With DFT-PBEsol, we obtain for monoclinic ordered Ge0.25Si0.75 (C2/m) an average volume per atom of 20.6 Å3/atom.

With DFT (r2SCAN), we obtain for tetragonal Co2PtPd (P4/mmm) (uniaxial strain ∥ [001]: +1%) an average volume per atom of 13.3 Å3/atom.

Calculations on tetragonal Ac2SeSCl2 (P-4m2) with DFT-PBEsol yield an average volume per atom of 29.1 Å3/atom.

Calculations on tetragonal V3Cr2Ni (P4/mmm) with DFT (r2SCAN) yield an average volume per atom of 12.5 Å3/atom.

Calculations on Ag2SbGaTe4 (Fmm2) with DFT-PBEsol yield an average volume per atom of 31.2 Å3/atom.

Calculations on monoclinic Hg3ZnSe3Te (Pm) with DFT (r2SCAN) yield an average volume per atom of 29.2 Å3/atom.

Calculations on trigonal VTaSiC3 (P3m1) (uniaxial strain ∥ [1-100]: +1%) with CHGNet 0.3.0 (machine-learned potential) yield an average volume per atom of 12.0 Å3/atom.

Calculations on Y3Hf2Ge3 (P63/mcm) with DFT (r2SCAN) yield an average volume per atom of 22.3 Å3/atom.

Calculations on hexagonal Y3Cu4Si2 (P-62m) with DFT (r2SCAN) yield an average volume per atom of 17.9 Å3/atom.

With DFT (r2SCAN), we obtain for GdNiGeSi (Cmcm) an average volume per atom of 17.0 Å3/atom.

Calculations on monoclinic FePSe (P2_1/c) with DFT (r2SCAN) yield an average volume per atom of 14.5 Å3/atom.

With DFT (r2SCAN), we obtain for orthorhombic Li2PbGeO4 (Pmn2_1) an average volume per atom of 12.5 Å3/atom.